Computed values

Ca2GaIrO6 (C2/m) by r²SCAN -> elastic constant (C46) -12.8 GPa
TiGe (Pnma) by r²SCAN -> elastic constant (C44) 59.4 GPa, elastic constant (C55) 73.8 GPa, elastic constant (C66) 128 GPa
CaIrSn (Pnma) by r²SCAN -> elastic constant (C44) 48.9 GPa, elastic constant (C55) 30.9 GPa, elastic constant (C66) 26.9 GPa
Ag2Au8Al (C2/m) by r²SCAN -> elastic constant (C11) 175 GPa, elastic constant (C12) 133 GPa, elastic constant (C13) 112 GPa, elastic constant (C22) 154 GPa, elastic constant (C23) 128 GPa, elastic constant (C33) 194 GPa
YTaN2 (R-3m) by r²SCAN -> elastic constant (C11) 435 GPa, elastic constant (C12) 141 GPa, elastic constant (C13) 172 GPa, elastic constant (C33) 442 GPa, elastic constant (C44) 183 GPa, elastic constant (C14) 49.0 GPa
Nd3Ni13B2 (P6/mmm) by r²SCAN -> elastic constant (C11) 255 GPa, elastic constant (C12) 108 GPa, elastic constant (C13) 106 GPa, elastic constant (C33) 291 GPa, elastic constant (C44) 70.8 GPa
Ba2SiSe5 (Cm) by r2SCAN+rVV10 and r2SCAN -> elastic constant (C46) -2.0 GPa
CaY2Ga6 (P6/mmm) by r²SCAN -> elastic constant (C11) 179 GPa, elastic constant (C12) 52.2 GPa, elastic constant (C13) 24.3 GPa, elastic constant (C33) 111 GPa, elastic constant (C44) 47.0 GPa
SrPd8Cu4 (I4/mmm) by r²SCAN -> elastic constant (C11) 230 GPa, elastic constant (C12) 94.4 GPa, elastic constant (C13) 105 GPa, elastic constant (C33) 211 GPa, elastic constant (C44) 43.9 GPa, elastic constant (C66) 43.6 GPa
La3AuSi3 (Imm2) by r²SCAN -> elastic constant (C44) 37.8 GPa, elastic constant (C55) 36.5 GPa, elastic constant (C66) 58.2 GPa
Ti3CuGa2 (Cmmm) by r²SCAN -> elastic constant (C11) 179 GPa, elastic constant (C12) 88.0 GPa, elastic constant (C13) 109 GPa, elastic constant (C22) 179 GPa, elastic constant (C23) 106 GPa, elastic constant (C33) 169 GPa
YbRhIn4 (Pmma) by r²SCAN -> elastic constant (C11) 116 GPa, elastic constant (C12) 53.8 GPa, elastic constant (C13) 47.0 GPa, elastic constant (C22) 106 GPa, elastic constant (C23) 59.1 GPa, elastic constant (C33) 116 GPa
La8CuIn2 (C2/m) by r²SCAN -> elastic constant (C11) 51.4 GPa, elastic constant (C12) 28.5 GPa, elastic constant (C13) 26.4 GPa, elastic constant (C22) 68.4 GPa, elastic constant (C23) 28.9 GPa, elastic constant (C33) 62.1 GPa
C4H16Mn2N2O14P2 (P21/c) by r2SCAN+U+rVV10 -> elastic constant (C44) 19.4 GPa, elastic constant (C55) 15.0 GPa, elastic constant (C66) 18.1 GPa, elastic constant (C15) 2.5 GPa, elastic constant (C25) 1.0 GPa, elastic constant (C35) 8.0 GPa
double perovskite La2MgPtO6 by r²SCAN -> elastic constant (C11) 260 GPa, elastic constant (C12) 135 GPa, elastic constant (C13) 115 GPa, elastic constant (C22) 206 GPa, elastic constant (C23) 93.8 GPa, elastic constant (C33) 284 GPa
plutonium monoselenide (PuSe) (R-3m) by r²SCAN -> elastic constant (C11) 113 GPa, elastic constant (C12) 14.5 GPa, elastic constant (C13) 54.8 GPa, elastic constant (C33) 108 GPa, elastic constant (C44) 73.5 GPa, elastic constant (C14) -32.2 GPa
Sr2Ca6RhAu (Fm-3m) by r²SCAN -> elastic constant (C11) 50.8 GPa, elastic constant (C12) 13.4 GPa, elastic constant (C44) 11.3 GPa
NbAsO4 (P-1) by r2SCAN+rVV10 -> elastic constant (C45) -0.9 GPa, elastic constant (C46) -9.6 GPa, elastic constant (C56) 4.8 GPa
Ti5CSb3 (P63/mcm) by r²SCAN -> elastic constant (C11) 212 GPa, elastic constant (C12) 82.3 GPa, elastic constant (C13) 65.1 GPa, elastic constant (C33) 202 GPa, elastic constant (C44) 58.7 GPa
Rh4CuZn3 (I4/mmm) by r²SCAN -> elastic constant (C11) 327 GPa, elastic constant (C12) 94.3 GPa, elastic constant (C13) 174 GPa, elastic constant (C33) 247 GPa, elastic constant (C44) 118 GPa, elastic constant (C66) 39.1 GPa
Cu5Ge (C2/m) by r²SCAN -> elastic constant (C11) 229 GPa, elastic constant (C12) 126 GPa, elastic constant (C13) 106 GPa, elastic constant (C22) 191 GPa, elastic constant (C23) 134 GPa, elastic constant (C33) 210 GPa
Zr2P3S (P4mm) by r²SCAN -> elastic constant (C11) 224 GPa, elastic constant (C12) 90.0 GPa, elastic constant (C13) 82.3 GPa, elastic constant (C33) 248 GPa, elastic constant (C44) 71.3 GPa, elastic constant (C66) 93.8 GPa
SrAu3Sn2 (C2/m) by r²SCAN -> elastic constant (C44) 15.4 GPa, elastic constant (C15) -9.2 GPa, elastic constant (C35) 7.7 GPa
Ca2LaSi4 (Immm) by r²SCAN -> elastic constant (C11) 153 GPa, elastic constant (C12) 42.3 GPa, elastic constant (C13) 30.8 GPa, elastic constant (C22) 121 GPa, elastic constant (C23) 32.6 GPa, elastic constant (C33) 136 GPa